| crystal | functional | remark | E − E(P63mc) [meV atom⁻¹] |
|---|---|---|---|
| zinc-blende tungsten mononitride | LAK | doubtful: it includes the strain energy of another functional's geometry | 413.1 |